DFT results

## glassy Al₂₅Si₁₂.₅O₆₂.₅, W atom occupying an Al site (W_{Al}), mean across sites
HSE06 results
remark: this method failed its lab check; a learned potential made the glass; HSE06 spreads holes too much in silica
U_eff (q = +1): 1.24 eV
U_eff (q = 0): 0.74 eV